BeO(0001)B/hexagonal MoS2(0001) interface, lattice match 2
functional: r2SCAN+rVV10 with HSE06 band edges
valence band offset of BeO with respect to MoS2: -1.90 eV
conduction band offset of BeO with respect to MoS2: 6.24 eV

α′-Ag3In (Pm-3m), +1.8% shear strain between [110] and [001]
functional: DFT (r2SCAN)
nearest-neighbor distance averaged over all atoms: 2.943 Å
minimum first-shell distance around Ag: 2.943 Å
longest Ag–X distance (X = first-shell neighbor): 2.980 Å

Ca3AlN3 (Cmcm, #63)
functional: DFT (r2SCAN)
formation energy from the elements: -1.1 eV/atom

Li3NiIr5Zn (Cm, #8)
functional: DFT (r2SCAN)
remark: the magnetic order is undecided
largest local moment: 0.22 μB
volume magnetization μ0M: 0.00 T
absolute value of the spin polarization at EF: 0.00 %
energy gain of the FM state over the most stable alternative spin configuration: -0.2 meV per magnetic atom

Mg3PN3 (P63/mmc)
functional: DFT (r2SCAN)
calculated Eg: 0.0 eV

VTaSe4 (P2/c)
functional: DFT (PBEsol)
remark: without LO-TO splitting
highest phonon wavenumber at q = 0 (without LO–TO splitting): 302 1/cm

ordered In0.5Al0.5N (P3m1, #156)
functional: PET-OMAD-S (machine-learned potential)
remark: without LO-TO splitting
highest phonon wavenumber at q = 0 (without LO–TO splitting): 702 1/cm

an amorphous solid of 80.0% TeO2, 15.0% Li2O, 5.0% TiO2 by moles
functional: r2SCAN+rVV10
remark: a learned potential made the glass
density ρ: 4.98 g/cc

ordered Ge0.5Si0.5 (Pmma, #51), at 300 K
functional: DFT (r2SCAN)
median free path of the heat carriers: 400 nm
median group velocity of heat-carrying phonons: 3.3 km s⁻¹
median τ of heat-carrying phonons: 110 ps

SnCd5Se5Te (P3m1, #156), on the lattice of SnGe5Se5Te
functional: DFT (r2SCAN)
density of states within about 0.4 eV of the Fermi energy: 0.126 states/eV per atom

CaGeCl4 (C2/m, #12)
functional: RS-DDH
calculated Eg (direct): 5.077 eV

non-crystalline Si0.67B0.33Ox
functional: r2SCAN+rVV10
remark: a learned potential made the glass
longitudinal sound velocity: 5.22 km s⁻¹
vT: 3.15 km s⁻¹

CuAuF4 (C2/m)
functional: rVV10
V/N: 14 Å³ per atom

Mg2Hg2SeTe3 (P-4m2)
functional: PET-OMat-S (machine-learned potential)
minimum optical phonon frequency ω_min at the Γ point (imaginary modes negative): 20.86 1/cm

PdP2 (C2/c, #15), (100)-oriented surface, P-terminated, with Pd beneath, from the bulk band edges
functional: DFT (r2SCAN)
surface electron affinity (EA): 4.8 eV

TiVCP (P-3m1)
functional: DFT (r2SCAN)
C11: 366 GPa
C12: 110 GPa
C13: 148 GPa
C33: 403 GPa
C44: 205 GPa
C14: -4.9 GPa